DFT results

## CrPrB4 (Pbam)
r2SCAN meta-GGA results
electrons per atom (filled shells, Pr 5d): 2.1
band centre from the Fermi level (filled shells, Pr 5d): -3.69 eV
electrons per atom (filled shells, Cr 3d): 4.9
band centre from the Fermi level (filled shells, Cr 3d): -2.46 eV
electrons per atom (filled shells, B 2p): 2.4
band centre from the Fermi level (filled shells, B 2p): -3.93 eV

## Cu2Ni5W (I4/mmm)
r2SCAN meta-GGA results
electrons per atom (filled shells, W 5d): 5.0
band centre from the Fermi level (filled shells, W 5d): -3.93 eV
electrons per atom (filled shells, Ni 3d): 8.8
band centre from the Fermi level (filled shells, Ni 3d): -2.19 eV
electrons per atom (filled shells, Cu 3d): 9.8
band centre from the Fermi level (filled shells, Cu 3d): -2.82 eV

## Hf2LaN3 (P-3m1)
r2SCAN meta-GGA results
electrons per atom (filled shells, N 2p): 4.1
band centre from the Fermi level (filled shells, N 2p): -4.67 eV

## C10H16N10OS2 (P-1)
r2SCAN+rVV10 results
electrons per atom (filled shells, C 2p): 2.5
band centre from the valence band top (filled shells, C 2p): -5.79 eV
electrons per atom (filled shells, H 1s): 0.6
band centre from the valence band top (filled shells, H 1s): -7.69 eV
electrons per atom (filled shells, O 2p): 5.0
band centre from the valence band top (filled shells, O 2p): -4.12 eV

## BaMn(BO3)2 (R-3)
r2SCAN+U results
electrons per atom (filled shells, Ba 5p): 5.9
band centre from the valence band top (filled shells, Ba 5p): -10.18 eV
electrons per atom (filled shells, Mn 3d): 4.8
band centre from the valence band top (filled shells, Mn 3d): -3.89 eV
electrons per atom (filled shells, B 2p): 1.0
band centre from the valence band top (filled shells, B 2p): -4.38 eV

## CuP4Se3I (Cmce)
r2SCAN+rVV10 results
electrons per atom (filled shells, Cu 3d): 9.7
band centre from the valence band top (filled shells, Cu 3d): -2.16 eV
electrons per atom (filled shells, P 3p): 3.2
electrons per atom (filled shells, Se 4p): 4.2
electrons per atom (filled shells, I 5p): 5.5
band centre from the valence band top (filled shells, I 5p): -2.13 eV

## Pb3Pd2RhCe2La (Amm2)
r2SCAN meta-GGA results
electrons per atom (filled shells, La 5d): 2.1
band centre from the Fermi level (filled shells, La 5d): -2.21 eV
electrons per atom (filled shells, La 4f): 0.2
band centre from the Fermi level (filled shells, La 4f): -1.68 eV
electrons per atom (filled shells, Ce 5d): 2.1
band centre from the Fermi level (filled shells, Ce 5d): -2.22 eV

## AlTlO2 (Fd-3m)
r2SCAN meta-GGA results
electrons per atom (filled shells, O 2p): 5.2
band centre from the valence band top (filled shells, O 2p): -1.96 eV

## SBr3AsF6 (P2_1/c)
r2SCAN+rVV10 results
electrons per atom (filled shells, Br 4p): 4.8
band centre from the valence band top (filled shells, Br 4p): -1.45 eV
electrons per atom (filled shells, F 2p): 5.6
band centre from the valence band top (filled shells, F 2p): -3.19 eV

## InZnYTe3 (Pnma)
r2SCAN+rVV10 results
electrons per atom (filled shells, Te 5s): 1.8
band centre from the valence band top (filled shells, Te 5s): -11.14 eV
electrons per atom (filled shells, Te 5p): 4.6
band centre from the valence band top (filled shells, Te 5p): -2.54 eV

## Ti6WRh5 (Cmmm)
r2SCAN meta-GGA results
electrons per atom (filled shells, Ti 3d): 2.8
band centre from the Fermi level (filled shells, Ti 3d): -2.74 eV
electrons per atom (filled shells, W 5d): 5.3
band centre from the Fermi level (filled shells, W 5d): -2.26 eV
electrons per atom (filled shells, Rh 4d): 8.3
band centre from the Fermi level (filled shells, Rh 4d): -3.65 eV

## IrBiCaO6 (P-31c)
r2SCAN meta-GGA results
electrons per atom (filled shells, Bi 6s): 1.6
band centre from the Fermi level (filled shells, Bi 6s): -8.66 eV
electrons per atom (filled shells, Bi 6p): 1.2
band centre from the Fermi level (filled shells, Bi 6p): -4.56 eV
electrons per atom (filled shells, Ir 5d): 6.0
band centre from the Fermi level (filled shells, Ir 5d): -5.27 eV

## Ir5Hf4Y (P4/mmm)
r2SCAN meta-GGA results
electrons per atom (filled shells, Y 4d): 2.1
band centre from the Fermi level (filled shells, Y 4d): -2.58 eV
electrons per atom (filled shells, Hf 5d): 2.9
band centre from the Fermi level (filled shells, Hf 5d): -3.83 eV
electrons per atom (filled shells, Ir 5d): 8.0
band centre from the Fermi level (filled shells, Ir 5d): -3.47 eV

## Sr2V3O9H (P2_1/m)
r2SCAN+U results
electrons per atom (filled shells, V 3d): 3.0
band centre from the valence band top (filled shells, V 3d): -3.94 eV
electrons per atom (filled shells, O 2p): 4.9
band centre from the valence band top (filled shells, O 2p): -3.66 eV
electrons per atom (filled shells, H 1s): 0.3
band centre from the valence band top (filled shells, H 1s): -7.47 eV

## ZrCrO4 (P2/c)
r2SCAN+U results
electrons per atom (filled shells, Cr 3d): 3.9
band centre from the valence band top (filled shells, Cr 3d): -3.59 eV
electrons per atom (filled shells, Zr 4d): 1.7
band centre from the valence band top (filled shells, Zr 4d): -4.42 eV
electrons per atom (filled shells, O 2p): 4.9
band centre from the valence band top (filled shells, O 2p): -3.64 eV

## Cs2TlInI6 (R-3)
r2SCAN+rVV10 results
electrons per atom (filled shells, Cs 5p): 6.0
band centre from the valence band top (filled shells, Cs 5p): -7.70 eV
electrons per atom (filled shells, Tl 6s): 1.9
band centre from the valence band top (filled shells, Tl 6s): -4.08 eV
electrons per atom (filled shells, Tl 6p): 1.1
electrons per atom (filled shells, In 5s): 1.1

## Cr2FeBiO8 (C2/m)
r2SCAN+U results
electrons per atom (filled shells, Bi 6s): 1.0
band centre from the valence band top (filled shells, Bi 6s): -9.70 eV
electrons per atom (filled shells, Bi 6p): 1.0
band centre from the valence band top (filled shells, Bi 6p): -5.03 eV
electrons per atom (filled shells, Fe 3d): 5.6
band centre from the valence band top (filled shells, Fe 3d): -5.99 eV

## LaTiVO6 (P3)
r2SCAN meta-GGA results
electrons per atom (filled shells, V 3d): 2.8
band centre from the valence band top (filled shells, V 3d): -3.40 eV
electrons per atom (filled shells, O 2p): 4.8
band centre from the valence band top (filled shells, O 2p): -1.97 eV

## HgCd2In2Br6 (P2/m)
r2SCAN+rVV10 results
electrons per atom (filled shells, Hg 5d): 9.9
band centre from the Fermi level (filled shells, Hg 5d): -6.97 eV
electrons per atom (filled shells, Cd 4d): 10
band centre from the Fermi level (filled shells, Cd 4d): -9.72 eV
electrons per atom (filled shells, In 5s): 1.6
band centre from the Fermi level (filled shells, In 5s): -4.90 eV

## LiAsF6·3H2O (P6_3mc)
r2SCAN+rVV10 results
electrons per atom (filled shells, O 2p): 5.0
band centre from the valence band top (filled shells, O 2p): -2.97 eV
electrons per atom (filled shells, F 2p): 5.5
band centre from the valence band top (filled shells, F 2p): -3.45 eV

## C4H12N2O6V2 (P2_1/c)
r2SCAN+U+rVV10 results
electrons per atom (filled shells, N 2p): 3.6
band centre from the valence band top (filled shells, N 2p): -6.53 eV
electrons per atom (filled shells, H 1s): 0.6
band centre from the valence band top (filled shells, H 1s): -5.22 eV
electrons per atom (filled shells, V 3d): 3.0
band centre from the valence band top (filled shells, V 3d): -2.67 eV

## Ba3GeS5 (I4/mcm)
r2SCAN+rVV10 results
electrons per atom (filled shells, Ba 5p): 6.0
band centre from the valence band top (filled shells, Ba 5p): -12.39 eV
electrons per atom (filled shells, Ge 4s): 1.1
band centre from the valence band top (filled shells, Ge 4s): -10.80 eV
electrons per atom (filled shells, Ge 4p): 2.3
electrons per atom (filled shells, S 3p): 5.1

## AmGaBa2Se5 (P-1)
r2SCAN+rVV10 results
electrons per atom (filled shells, Ba 5p): 6.0
band centre from the Fermi level (filled shells, Ba 5p): -12.90 eV
electrons per atom (filled shells, Ga 4s): 1.0
band centre from the Fermi level (filled shells, Ga 4s): -7.63 eV
electrons per atom (filled shells, Ga 4p): 1.8
electrons per atom (filled shells, Am 6d): 2.0

## Fe3La2Ge5 (C2/m)
r2SCAN meta-GGA results
electrons per atom (filled shells, Ge 4s): 1.4
band centre from the Fermi level (filled shells, Ge 4s): -8.82 eV
electrons per atom (filled shells, Ge 4p): 2.9
band centre from the Fermi level (filled shells, Ge 4p): -3.29 eV

## Ga2Ir4SrGe4 (I-42m)
r2SCAN meta-GGA results
electrons per atom (filled shells, Ge 4s): 1.5
band centre from the valence band top (filled shells, Ge 4s): -8.84 eV
electrons per atom (filled shells, Ge 4p): 2.7
band centre from the valence band top (filled shells, Ge 4p): -3.55 eV

## GaZnMg (C2/m)
r2SCAN meta-GGA results
electrons per atom (filled shells, Zn 3d): 10
band centre from the Fermi level (filled shells, Zn 3d): -7.88 eV
electrons per atom (filled shells, Ga 4s): 1.5
band centre from the Fermi level (filled shells, Ga 4s): -6.77 eV
electrons per atom (filled shells, Ga 4p): 3.3
band centre from the Fermi level (filled shells, Ga 4p): -3.36 eV

## Al6Ga3Ag2 (R-3m)
r2SCAN meta-GGA results
electrons per atom (filled shells, Al 3p): 2.1
band centre from the Fermi level (filled shells, Al 3p): -4.49 eV

## RuPu3Ca4N8 (R-3m)
r2SCAN meta-GGA results
electrons per atom (filled shells, Pu 6d): 1.7
band centre from the Fermi level (filled shells, Pu 6d): -3.32 eV
electrons per atom (filled shells, Pu 5f): 4.9
band centre from the Fermi level (filled shells, Pu 5f): -1.26 eV
electrons per atom (filled shells, Ru 4d): 6.6
band centre from the Fermi level (filled shells, Ru 4d): -2.37 eV

## mullite-type Al2Ga2Bi2O9
r2SCAN meta-GGA results
electrons per atom (filled shells, Bi 6s): 1.7
band centre from the valence band top (filled shells, Bi 6s): -7.96 eV
electrons per atom (filled shells, Bi 6p): 1.4
band centre from the valence band top (filled shells, Bi 6p): -3.21 eV
electrons per atom (filled shells, Ga 4s): 0.5
band centre from the valence band top (filled shells, Ga 4s): -5.76 eV

## In2Ag2MgLa (P-3m1)
r2SCAN meta-GGA results
electrons per atom (filled shells, In 5s): 1.4
band centre from the Fermi level (filled shells, In 5s): -5.64 eV
electrons per atom (filled shells, In 5p): 2.7
band centre from the Fermi level (filled shells, In 5p): -2.05 eV

## Sc6Ni7Zn16 (Fm-3m)
r2SCAN meta-GGA results
electrons per atom (filled shells, Sc 3d): 2.1
band centre from the Fermi level (filled shells, Sc 3d): -1.75 eV
electrons per atom (filled shells, Ni 3d): 9.0
band centre from the Fermi level (filled shells, Ni 3d): -1.78 eV
electrons per atom (filled shells, Zn 3d): 10
band centre from the Fermi level (filled shells, Zn 3d): -7.42 eV

## C8H20Cl3NPd (Immm)
r2SCAN+rVV10 results
electrons per atom (filled shells, C 2p): 3.1
band centre from the valence band top (filled shells, C 2p): -4.83 eV
electrons per atom (filled shells, Cl 3p): 5.5
band centre from the valence band top (filled shells, Cl 3p): -2.26 eV